First-principles data

r2SCAN gives Zn2SiTe4 (I-42m) a total magnetic moment of 0.00 μB per formula unit.
r2SCAN+U+rVV10 gives Ta2MoO7 (P1) a net moment per formula unit of 0.00 μB.
r2SCAN+rVV10 predicts that AgZn2InS4 (I-42m) has a net magnetic moment of 0.00 μB/formula unit.
r2SCAN predicts that LiAcNpO5 (C2/c) has a total spin moment of 0.00 μB per formula unit.
r2SCAN+rVV10 gives SnIrTiLi (F-43m) a net magnetic moment of 0.00 μB per formula unit.
PBE gives MnThGe (P4/nmm) a magnetic moment of 0.00 μB per formula unit.
r2SCAN predicts that K2P2O5 (P-1) has a net magnetic moment of 0.00 μB per formula unit.
r2SCAN+rVV10 gives SnPtS2 (I4/mmm) a net magnetic moment of 0.00 μB per formula unit.
r2SCANh predicts that AlGa8Ag16B7O32 (I-4) has a net moment of 0.00 μB/formula unit.
r2SCAN+U predicts that HfCr2Sr3O9 (C2) has a net magnetic moment of 0.00 μB/formula unit.
r2SCAN+U predicts that ScNiCaO4 (C2/c) (remark: the magnetic order is undecided) has a total magnetic moment of 0.00 μB per formula unit.
r2SCAN gives PbCaZrRuO6 (F-43m) (remark: another spin order may be lower) a magnetic moment of 2.0 μB per formula unit.
r2SCAN predicts that LiGeB6 (Cmce) has a total spin moment of 0.00 μB/formula unit.
r2SCAN+U predicts that nickel germanate (Imma) has a total spin moment per formula unit of 0.00 μB.
HSE06 gives Sc3AlO6 (R-3) a net magnetic moment of 0.00 μB/formula unit.
r2SCAN+rVV10 gives Ge31ReTe8Se24 (R3m) (remark: the magnetic order is undecided) a total magnetic moment of 1.02 μB per formula unit.
r2SCAN predicts that Cu2YSi (P21/m) has a magnetic moment of 0.00 μB/formula unit.
optB88-vdW gives platinum manganese (Pmma) a total magnetic moment of 0.00 μB per formula unit.
r2SCAN gives Ni2CaGeN (Cmcm) a magnetic moment of 0.72 μB/formula unit.
PBEsol gives In2CuCa (Cmcm) a total spin moment of 0.00 μB/formula unit.
r2SCAN gives TiHf2NbO8 (Cmmm) (remark: another spin order may be lower) a total spin moment of 1.00 μB per formula unit.
r2SCAN gives delafossite copper tantalum nitride a total spin moment per formula unit of 0.00 μB.
r2SCAN gives Au2K7Cs3 (Cmmm) a magnetic moment of 0.00 μB per formula unit.
r2SCAN gives MgBiLa3O4 (I4mm) a magnetic moment per formula unit of 0.00 μB.